Simulation summary

Ta2B0.25Co0.75 (I4/mcm), statistically disordered mixed crystal by r²SCAN → formation energy -0.24 eV atom⁻¹
CsRbPb2STe2 (Cm) by DFT-LDA (remark: doubtful: it includes the strain energy of another functional's geometry) → formation energy -0.66 eV atom⁻¹
CaAl2O(BO3)2 (R32) by r²SCAN → average volume of calcium atoms by Bader partitioning 12.1 Å3, average volume of aluminum atoms by Bader partitioning 3.6 Å3, average volume of boron atoms by Bader partitioning 1.6 Å3, average volume of oxygen atoms by Bader partitioning 17.9 Å3
strontium orthosilicate (Pnma) by r²SCAN → incompressibility 82 GPa
NbZrW2C4 (P-1) by GGA-PBEsol → density of electronic states g(E) within roughly 0.4 eV on either side of the Fermi level 0.369 states/eV per atom, highest Gamma-point phonon wavenumber of the calculated cell 723.7 1/cm, configurational energy (P2/m ordering taken as zero) 23.36 meV per atom
Ca2ZnAsP (Cmc21) by r²SCAN → maximum Pockels coefficient r_max 0.62 pm/V, maximum n³r 15.7 pm/V, maximum n³r/ε with ε along the applied field 0.96 pm/V
Zr3AlN(001) (Cmcm)/ScPO4(100) (I4_1/amd) interface by r²SCAN+rVV10 → minimum interfacial distance 2.13 Å, interfacial dipole energy -0.15 eV
SrCaAuAl (Amm2) by r²SCAN → Sr 4d contribution to N(EF) in states per eV per Sr atom 0.82, Ca 3d contribution to N(EF) in states per eV per Ca atom 0.58, Au 5d contribution to N(EF) in states per eV per Au atom 0.082, Al 3p contribution to N(EF) in states per eV per Al atom 0.94
Mn2CuAl (P4mm) by r²SCAN → Cu–Al nearest-neighbor distance 2.56 Å, first-neighbor distance r(Mn–Mn) 2.57 Å
Ga2TeSe2 (Cc), at 600 kelvin by r²SCAN+rVV10 → κph 1.3 W/m·K, κL (isotopically pure) 1.3 W/m·K, lattice thermal conductivity of a polycrystal with 100 nm grains 0.96 W/m·K, thermal diffusivity of the lattice 0.88 mm²/s, CV 1.49 MJ/(m³ K), anharmonic phonon linewidth as a percentage of phonon frequency (weighted by heat capacity) 3.5
Ti2Ge3Si (Pmma), at 300 kelvin by r²SCAN → frequency at which the normalised accumulated lattice thermal conductivity reaches 50% 86 1/cm, frequency at which the normalised accumulated lattice thermal conductivity reaches 90% 189 1/cm
potassium trisulfide (Cmc2_1), potassium vacancy hopping, ion charge: 1, path: the easiest by HSE06 on a learned potential's paths → activation energy for migration 0.27 eV